Calculated properties

## trigonal ordered Rb1.5Na0.5BO3 (P-3m1)
r2SCAN results
absolute value of the nuclear quadrupole coupling constant of boron: 2.61 MHz
max. NQR freq. (B): 1.30 MHz
V_zz(O): 4.85 ×10²¹ V/m²
EFG asymmetry parameter η at the O site: 0.94
absolute value of the nuclear quadrupole coupling constant of oxygen: 3.00 MHz
max. NQR freq. (O): 0.802 MHz

## hexagonal ScRuGa (P-62m)
r2SCAN results
absolute value of the nuclear quadrupole coupling constant of ruthenium: 51.3 MHz
max. NQR freq. (Ru): 15.3 MHz

## tetragonal RuRh6Pd (P4/mmm)
r2SCAN results
absolute value of the nuclear quadrupole coupling constant of palladium: 6.05 MHz
max. NQR freq. (Pd): 1.82 MHz

## monoclinic BaZnSn2Se6 (C2/c)
r²SCAN+rVV10 results
absolute value of the nuclear quadrupole coupling constant of zinc: 18.5 MHz
max. NQR freq. (Zn): 5.47 MHz
V_zz(Sn): 14.7 ×10²¹ V/m²
EFG asymmetry parameter η at the Sn site: 0.74

## MnHfSb2O8 (Cmmm)
r²SCAN+U results
absolute value of the nuclear quadrupole coupling constant of hafnium: 1831 MHz
max. NQR freq. (Hf): 392 MHz
V_zz(Sb): 12.1 ×10²¹ V/m²
EFG asymmetry parameter η at the Sb site: 0.93
absolute value of the nuclear quadrupole coupling constant of antimony: 159 MHz
max. NQR freq. (Sb): 42.6 MHz

## orthorhombic CuCrSnS4 (Imma)
r2SCAN results
absolute value of the nuclear quadrupole coupling constant of chromium: 1.38 MHz
max. NQR freq. (Cr): 0.790 MHz
V_zz(Sn): -2.33 ×10²¹ V/m²
EFG asymmetry parameter η at the Sn site: 0.20

## trigonal KZn2TlSb2 (P-3m1)
r²SCAN+rVV10 results
absolute value of the nuclear quadrupole coupling constant of zinc: 32.0 MHz
max. NQR freq. (Zn): 9.61 MHz
V_zz(Tl): 0.85 ×10²¹ V/m²
EFG asymmetry parameter η at the Tl site: 0.00
V_zz(Sb): -3.90 ×10²¹ V/m²
EFG asymmetry parameter η at the Sb site: 0.00

## tetragonal ordered Cs0.5Li0.5Cl (P4/nmm)
r²SCAN+rVV10 results
absolute value of the nuclear quadrupole coupling constant of lithium: 0.0055 MHz
max. NQR freq. (Li): 0.0027 MHz

## ScMg2Sb (P4/mmm)
r2SCAN results
absolute value of the nuclear quadrupole coupling constant of magnesium: 8.08 MHz
max. NQR freq. (Mg): 2.35 MHz
V_zz(Sb): 12.6 ×10²¹ V/m²
EFG asymmetry parameter η at the Sb site: 0.03
absolute value of the nuclear quadrupole coupling constant of antimony: 166 MHz
max. NQR freq. (Sb): 49.8 MHz

## trigonal TlBaBiBr6 (P-31c)
r²SCAN+rVV10 results
absolute value of the nuclear quadrupole coupling constant of bromine: 159 MHz
max. NQR freq. (Br): 81.9 MHz

## Sc2CrRe3 (R-3m)
r2SCAN results
absolute value of the nuclear quadrupole coupling constant of chromium: 14.1 MHz
max. NQR freq. (Cr): 7.07 MHz
V_zz(Re): -18.2 ×10²¹ V/m²
EFG asymmetry parameter η at the Re site: 0.20
absolute value of the nuclear quadrupole coupling constant of rhenium: 853 MHz
max. NQR freq. (Re): 254 MHz

## orthorhombic TiTaW4 (Cmmm)
r2SCAN results
absolute value of the nuclear quadrupole coupling constant of tantalum: 139 MHz
max. NQR freq. (Ta): 27.4 MHz

## monoclinic C4H16Cl4CuN2O2 (C2/c)
r²SCAN+rVV10 results
absolute value of the nuclear quadrupole coupling constant of copper: 79.1 MHz
max. NQR freq. (Cu): 39.5 MHz
V_zz(O): -14.3 ×10²¹ V/m²
EFG asymmetry parameter η at the O site: 0.81
absolute value of the nuclear quadrupole coupling constant of oxygen: 8.84 MHz
max. NQR freq. (O): 2.41 MHz

## monoclinic HfTi4Bi (C2/m)
r2SCAN results
absolute value of the nuclear quadrupole coupling constant of bismuth: 80.0 MHz
max. NQR freq. (Bi): 13.3 MHz

## BaHoCuTe3 (Cmcm)
r²SCAN+rVV10 results
absolute value of the nuclear quadrupole coupling constant of copper: 3.05 MHz
max. NQR freq. (Cu): 1.76 MHz

## MgRuSb (P4/nmm)
r2SCAN results
absolute value of the nuclear quadrupole coupling constant of ruthenium: 8.74 MHz
max. NQR freq. (Ru): 2.62 MHz
V_zz(Sb): -14.6 ×10²¹ V/m²
EFG asymmetry parameter η at the Sb site: 0.00
absolute value of the nuclear quadrupole coupling constant of antimony: 191 MHz
max. NQR freq. (Sb): 57.4 MHz